Simulation summary

* monoclinic Ba3P14 (10-1) covered by trigonal tin disulfide (0001): r2SCAN+rVV10 separation work 0.25 J m⁻², smallest cross-interface atomic separation 2.11 Å, interfacial dipole shift 1.13 eV
* cubic cobalt aluminate (100) covered by tetragonal zirconium silicon sulfide (001): r2SCAN+rVV10 (remark: this method failed a lab check: work of separation) separation work 1.37 J m⁻²